| Formula | Symmetry | Theory | Result | measured |
|---|---|---|---|---|
| FeScIrO6 | P42nm | r2SCAN+U | volumetric mass density 6.48 g/cc; energy relative to competing phases 35 meV atom⁻¹; electronic DOS g(E_F) 0.07 per eV per atom | - |
| As1 Pt1 Y1 | F-43m, cubic | DFT-r2SCAN | volumetric mass density 9.15 g/cc; cohesive energy E_c 5.49 eV atom⁻¹; electronic DOS g(E_F) 0.01 per eV per atom | - |
| β-PbO | Pbcm | DFT-r2SCAN | volumetric mass density 9.03 g/cc; energy relative to competing phases 9 meV atom⁻¹ | density 9.6 g/cm³ (β, orthorhombic (massicot)) |
| HgI4 | P-4m2 | r2SCAN+rVV10 | volumetric mass density 5.44 g/cc; energy relative to competing phases 85 meV atom⁻¹; cohesive energy E_c 1.42 eV atom⁻¹; electronic DOS g(E_F) 0.18 per eV per atom | - |
| Li4H3F | P3m1 | DFT-r2SCAN | volumetric mass density 1.05 g/cc; energy relative to competing phases 38 meV atom⁻¹; cohesive energy E_c 2.88 eV atom⁻¹ | - |
| Al2 C3 Ta3 Ti2 | R-3m, rhombohedral | DFT-r2SCAN | volumetric mass density 8.96 g/cc; cohesive energy E_c 7.04 eV atom⁻¹; electronic DOS g(E_F) 0.19 per eV per atom | - |
| Cs2As4O7 | Imm2 | r2SCAN+rVV10 | volumetric mass density 3.93 g/cc; cohesive energy E_c 4.06 eV atom⁻¹ | - |
| Br6 Cs2 Nb1 V1 | P-3m1, trigonal | r2SCAN+U+rVV10 | volumetric mass density 4.72 g/cc; energy relative to competing phases 45 meV atom⁻¹ | - |
| L21 Pd2MnSn | - | DFT-r2SCAN | volumetric mass density 9.84 g/cc; energy relative to competing phases -5 meV atom⁻¹; cohesive energy E_c 4.20 eV atom⁻¹; electronic DOS g(E_F) 0.38 per eV per atom | - |
| Ba2 Na1 Tl9 | P4/mmm, tetragonal | DFT-PBEsol | volumetric mass density 9.88 g/cc; electronic DOS g(E_F) 0.59 per eV per atom | - |
| Ni3 Si3 Ta4 V2 | Amm2, orthorhombic | DFT-r2SCAN | volumetric mass density 11.16 g/cc; energy relative to competing phases 53 meV atom⁻¹; cohesive energy E_c 6.31 eV atom⁻¹; electronic DOS g(E_F) 0.59 per eV per atom | - |
| Ge2 O6 Th1 | C2/m, monoclinic | r2SCAN+rVV10 | volumetric mass density 7.12 g/cc; energy relative to competing phases 70 meV atom⁻¹; cohesive energy E_c 6.13 eV atom⁻¹ | - |
| Cs4 O5 U1 | I4/m, tetragonal | DFT-PBEsol | volumetric mass density 5.54 g/cc | - |
| Mg3Ta6O11 | P-3m1 | DFT-r2SCAN | volumetric mass density 9.38 g/cc; energy relative to competing phases 2 meV atom⁻¹; cohesive energy E_c 6.89 eV atom⁻¹ | - |
| Mg1 O4 Sc2 | Cmc2_1, orthorhombic | DFT-PBE | volumetric mass density 3.92 g/cc; energy relative to competing phases 84 meV atom⁻¹; cohesive energy E_c 6.39 eV atom⁻¹ | - |
| Cl6 Cs3 Lu1 | I4/m, tetragonal | DFT-r2SCAN | volumetric mass density 3.46 g/cc; energy relative to competing phases 32 meV atom⁻¹; cohesive energy E_c 3.86 eV atom⁻¹ | - |
| K1 Mn1 O2 | Pmc2_1, orthorhombic | r2SCAN+U+rVV10 | volumetric mass density 4.03 g/cc | - |
| Cs2TlPCl6 | Fm-3m | DFT-r2SCAN | volumetric mass density 3.73 g/cc; energy relative to competing phases 34 meV atom⁻¹; cohesive energy E_c 2.89 eV atom⁻¹ | - |
| Cs1 Pt3 Tl5 | P6/mmm, hexagonal | DFT-r2SCAN | volumetric mass density 10.74 g/cc; energy relative to competing phases -29 meV atom⁻¹; cohesive energy E_c 3.36 eV atom⁻¹; electronic DOS g(E_F) 0.26 per eV per atom | - |
| Co1 Ga2 Gd1 | Cmmm, orthorhombic | DFT-r2SCAN | volumetric mass density 8.14 g/cc; energy relative to competing phases 60 meV atom⁻¹; cohesive energy E_c 4.10 eV atom⁻¹ | - |
| Hf6 Lu1 Sc2 | C2/m, monoclinic | DFT-r2SCAN | volumetric mass density 10.61 g/cc; energy relative to competing phases 32 meV atom⁻¹; cohesive energy E_c 5.59 eV atom⁻¹; electronic DOS g(E_F) 0.82 per eV per atom | - |
| Ir1 Si3 Sr1 | I4mm, tetragonal | DFT-r2SCAN | volumetric mass density 6.64 g/cc; energy relative to competing phases -33 meV atom⁻¹; cohesive energy E_c 5.23 eV atom⁻¹; electronic DOS g(E_F) 0.34 per eV per atom | - |
| Ba(OH)2·H2O | Pm | DFT-PBEsol | volumetric mass density 3.86 g/cc | Ba(OH)2(H2O) (phase not stated): density 3.743 g/cm³ (298 K) |
| CoCl2 (cobalt chloride) | P-3m1, trigonal | r2SCAN+rVV10 | volumetric mass density 3.52 g/cc; energy relative to competing phases -230 meV atom⁻¹; cohesive energy E_c 3.61 eV atom⁻¹ | CoCl2 (R-3m): cohesive energy 3.42 eV per atom (heats of formation); CoCl2 (hexagonal, R-3m): density 3.36 g/cm³ (298 K) |